First-principles data

compound	space group	case	method	result
Mg2CdTe3	Cc	(010) surface	the study of adsorption in HSE06+D4 (starting from r²SCAN's structures)	H* adsorption energy ΔE_ads (hybrid DFT, HSE06+D4) 1.58 eV
zincospiroffite (Zn2Te3O8)	-	(001)-oriented surface	the study of adsorption in HSE06+D4 (starting from r²SCAN's structures)	H* adsorption energy ΔE_ads (hybrid DFT, HSE06+D4) 0.54 eV
HgZn2S3	Fdd2	(010) surface	the study of adsorption in HSE06+D4 (starting from r²SCAN's structures)	H* adsorption energy ΔE_ads (hybrid DFT, HSE06+D4) 0.91 eV
praseodymium stannate pyrochlore(110)	-	-	the study of adsorption in HSE06+D4 (starting from r²SCAN's structures)	H* adsorption energy ΔE_ads (hybrid DFT, HSE06+D4) -1.441 eV
NiHf4N2(130)	Cmcm	-	the study of adsorption in HSE06+D4 (starting from r²SCAN's structures)	H* adsorption energy ΔE_ads (hybrid DFT, HSE06+D4) -1.35 eV; S* adsorption energy ΔE_ads (hybrid DFT, HSE06+D4) -3.95 eV; E_ads(H) − E_ads(S) (HSE06+D4) 2.60 eV
Hf5MgN6(131)	C2/m	-	the study of adsorption in HSE06+D4 (starting from r²SCAN's structures)	H* adsorption energy ΔE_ads (hybrid DFT, HSE06+D4) -0.68 eV
Tc2Mo4DySe8(10-1)	P-1	-	the study of adsorption in HSE06+D4 (starting from r²SCAN's structures)	H* adsorption energy ΔE_ads (hybrid DFT, HSE06+D4) -0.48 eV